First-principles data

Calculations on a-(Bi2O3)0.073(Al2O3)0.045(TeO2)0.883 with r2SCAN+rVV10 (remark: a learned potential made the glass; this method failed its lab check; its conductivities tend to be low) yield a κAF at 300 K of 0.501 W/mK and a thermal diffusivity D at T = 300 K of 0.245 mm²/s.
With r²SCAN, we obtain for TaFeRhIr (I-4m2) a magnitude of the Fe spin magnetic moment with spin-orbit coupling of 3.05 μ_B.
With r2SCAN+U shifted to the HSE06 gap, we obtain for Ba2MnTiO6 (R-3m) a refractive index perpendicular to the c axis at 589 nm of 2.36 and a nc(589 nm) of 2.46.
Calculations on In2GaSn3 (Cmmm) with r²SCAN yield a bare conduction-electron plasma energy Ep of 8.85 eV, a smallest principal Drude plasma energy ħω_p of 7.66 eV, a ħω of the lowest plasmon of 12.62 eV, a −ε1/ε2 at 633 nm of 1.8, an opaque-surface solar absorptance α_sol of 11 % and a daylight transmittance of a 10 nm film of 10 %.
Calculations on B2SbAs (Cm) (ordered Cm structure with 56% unlike-atom pairs) with PET-MAD-S 1.6 (machine-learned potential) yield a volume of 15.8 A^3/atom.
Calculations on Pt2AgZn (P4/mmm) (at 6 GPa) with r²SCAN (remark: without LO-TO splitting) yield a highest Γ-point phonon frequency of 229 1/cm.
With PBEsol with spin–orbit coupling, we obtain for Bi2SbTe (R-3m) a Tc using a Morel–Anderson pseudopotential μ* of 0.10 of 3.3 K and a Tc using a Morel–Anderson pseudopotential μ* of 0.16 of 1.8 K.
With r²SCAN, we obtain for Y4Pd3Ga16 (P4/mmm) an interband part of Im ε(ω) at a photon energy of 0.5 eV of 47, an interband part of Im ε(ω) at a photon energy of 0.75 eV of 40, an interband part of Im ε(ω) at a photon energy of 1 eV of 43, an interband part of Im ε(ω) at a photon energy of 1.25 eV of 42, an interband part of Im ε(ω) at a photon energy of 1.5 eV of 42 and an interband part of Im ε(ω) at a photon energy of 2 eV of 31.
With r2SCAN+rVV10, we obtain for ordered Sn0.75Ge0.25Te (R-3m) a density ρ of 6.26 g/cm³, a cohesive energy per atom of 3.24 eV per atom and a DOS at EF of 0.172 per eV per atom.
Calculations on R-3c Al2O3(01-12) on R-3m BaSiF6(10-10), fit 2 with r2SCAN+rVV10 yield a work of separation W_sep of 0.749 J/m^2, a shortest interatomic distance across the interface of 1.93 Å and an interface dipole (ID) of 0.653 eV.
Calculations on SrAg2HfF8 (Pmmm) with r2SCAN shifted to the HSE06 gap yield a refractive index for 589 nm light polarised parallel to the a-axis of 1.59, a refractive index n along [010] at λ = 589 nm of 1.60 and a nc(589 nm) of 1.60.
Calculations on LiS (lithium disulfide) (P63/mmc) with GGA-PBEsol yield a modulus of rigidity (Hill average) of 21.45 GPa, a Hill Young's modulus EH of 54.37 GPa, a single-crystal elastic constant C11 of 74.51 GPa, a single-crystal elastic constant C12 of 33.33 GPa and a single-crystal elastic constant C13 of 6.77 GPa.
Calculations on Ti3InN (Pm-3m) with r²SCAN yield a lowest zone-centre optic mode frequency (negative when imaginary) of 171.6 1/cm.
Calculations on ZrCu4Ag (F-43m) with r²SCAN yield a Zr 4d partial density of states at the Fermi level per eV per Zr atom of 1.19, a Cu 3d partial density of states at the Fermi level per eV per Cu atom of 0.16 and an Ag 4d partial density of states at the Fermi level per eV per Ag atom of 0.061.
With r2SCAN+rVV10, we obtain for a self-trapped hole (STH) in HfI4 (hafnium tetraiodide) (C2/c) a polaron self-trapping energy of 0.23 eV, a level position above the VBM of 1.09 eV and a lattice distortion energy of 0.86 eV.
With r2SCAN, at 300 K with vibrations, we obtain for NiZn2 (Cmcm) an equilibrium volume at 300 K (r2SCAN + phonons) of 12.41 A^3/atom.